orthorhombic SrRhSn<sub>4</sub> intermetallic (Cmcm) by DFT-r2SCAN -> N_4d(E<sub>F</sub>) of Sr in states/(eV·Sr atom) 0.23, N_4d(E<sub>F</sub>) of Rh in states/(eV·Rh atom) 0.44, N_5s(E<sub>F</sub>) of Sn in states/(eV·Sn atom) 0.080, N_5p(E<sub>F</sub>) of Sn in states/(eV·Sn atom) 0.34
tetragonal ordered HgSe<sub>0.5</sub>S<sub>0.5</sub> (I-42d), electrons as charge carriers by HSE06 + spin-orbit coupling -> 300 K Seebeck coefficient when doped to 1e+18 carriers per cubic centimeter -73 μV/K, 300 K Seebeck coefficient when doped to 1e+19 carriers per cubic centimeter -35 μV/K
rhombohedral sodium yttrium indium chloride NaYIn<sub>2</sub>Cl<sub>6</sub> (R3) by DFT-PBEsol -> static ε<sub>r</sub> 14.9
ScHf2Ir3 (P4/mmm) by DFT-r2SCAN -> formation energy from the elements -1.02 eV per atom